{"compound": "La₃CuSnSe₇", "space_group": "P6₃, hexagonal", "method": "r2SCAN+rVV10", "Sn 5s-band center vs. VBM (occupied states) [eV]": -8.21, "per-atom electron population of the occupied Sn(5p) states": 2.1, "per-atom electron population of the occupied Se(4p) states": 4.6, "Se 4p-band center vs. VBM (occupied states) [eV]": -2.30}
{"compound": "K₃Tl₃PbBr₈", "space_group": "R-3m, rhombohedral", "method": "r2SCAN+rVV10", "Pb 6s-band center vs. VBM (occupied states) [eV]": -6.27, "per-atom electron population of the occupied Pb(6p) states": 1.4, "per-atom electron population of the occupied Br(4p) states": 5.5, "Br 4p-band center vs. VBM (occupied states) [eV]": -1.40}
{"compound": "PbCdS2", "space_group": "R-3m", "method": "DFT (r2SCAN)", "S 3p-band center vs. VBM (occupied states) [eV]": -2.69}
{"compound": "Bi₆CdS₈I₄", "space_group": "P-1, triclinic", "method": "r2SCAN+rVV10", "S 3p-band center vs. VBM (occupied states) [eV]": -1.97, "per-atom electron population of the occupied I(5p) states": 5.3, "I 5p-band center vs. VBM (occupied states) [eV]": -1.50}
{"compound": "Cu₆PS₅Br", "space_group": "R3c, rhombohedral", "method": "DFT (r2SCAN)", "Br 4p-band center vs. VBM (occupied states) [eV]": -3.48}
{"compound": "Na₂HgSnTe₄", "space_group": "C2, monoclinic", "method": "r2SCAN+rVV10", "Te 5s-band center vs. VBM (occupied states) [eV]": -10.51, "per-atom electron population of the occupied Te(5p) states": 4.7, "Te 5p-band center vs. VBM (occupied states) [eV]": -1.62}
{"compound": "K₂Al₂Sb₃", "space_group": "P2₁/c, monoclinic", "method": "r2SCAN+rVV10", "Sb 5p-band center vs. VBM (occupied states) [eV]": -1.84}
{"compound": "TlCrGeS₃", "space_group": "P2₁/m, monoclinic", "method": "DFT (r2SCAN)", "Ge 4s-band center vs. VBM (occupied states) [eV]": -8.09, "per-atom electron population of the occupied Ge(4p) states": 2.2, "per-atom electron population of the occupied S(3p) states": 4.6, "S 3p-band center vs. VBM (occupied states) [eV]": -3.66}